At the r²SCAN+U level, Ni2MoO4 (space group Cmmm, no. 65) shows a M_tot per f.u. of 0.00 μ_B.
At the DFT (r2SCAN) level, Mn6Pt9Ga4 (space group C2/m, no. 12) shows a M_tot per f.u. of 0.00 μ_B.
At the r²SCAN+rVV10 level, Ti2SnO6 (space group P-31m, no. 162) shows a M_tot per f.u. of 0.00 μ_B.
According to r²SCAN+rVV10, Lu2CdTe4 (space group Fd-3m, no. 227) has a M_tot per f.u. of 0.00 μ_B.
At the DFT-PBE level, K2ZrSe3 (space group Cmc2_1, no. 36) shows a M_tot per f.u. of 0.00 μ_B.
At the DFT (r2SCAN) level, BaCuScTe3 (space group Cmcm, no. 63) shows a M_tot per f.u. of 0.00 μ_B.
According to DFT (r2SCAN), Gd3Y5O12 (space group P1, no. 1) (remark: the magnetic order is undecided) has a M_tot per f.u. of 7.0 μ_B.
According to rVV10, orthorhombic LuFeO3 (remark: in its own antiferromagnetic order) has a M_tot per f.u. of 0.00 μ_B.